When cubic In₃Mg₄Pt₄Zn in P4̄3m, cubic is calculated with r2SCAN+D3(BJ)-ATM, the unit cell volume (Z = 1) is 242.5 Å³.
We ran r²SCAN on hexagonal Nb₂V₅ in P6/mmm, hexagonal and found that its volume of the unit cell is 104.9 Å³ and its number of atoms in the cell is 7.
When Ti5Ru4Au in P4/mmm is calculated with r²SCAN, the conventional cell volume is 149.6 Å³ and the number of formula units Z is 1.
We ran MACE-MPA-0 (machine-learned potential) on trigonal Pb₂Se₃Sn in P3̄m1, trigonal and found that its unit cell volume is 176.1 Å³, its number of formula units Z is 1 and its volume per atom is 29.35 Å³.
When tetragonal Ag₂LaS₄Y in I4̄m2, tetragonal is calculated with HSE, the cell volume V (16 atoms) is 381.9 Å³ and the volume per atom is 23.87 Å³.
When rhombohedral CsS₂Sm in R3̄m, rhombohedral is calculated with CHGNet 0.3.0 (machine-learned potential), the unit cell volume (hexagonal axes, Z = 3) is 371.5 Å³ and the volume per atom is 30.95 Å³.
We ran GGA-PBEsol on tetragonal Ni₂RhSn in P4/mmm, tetragonal and found that its conventional cell volume is 53.44 Å³, its number of formula units Z is 1 and its volume per atom is 13.36 Å³.
We ran r²SCAN on orthorhombic Ag₂BaGeSe₂Te₂ in Fmm2, orthorhombic and found that its cell volume is 955.2 Å³, its number of atoms in the cell is 32 and its volume per atom is 29.85 Å³.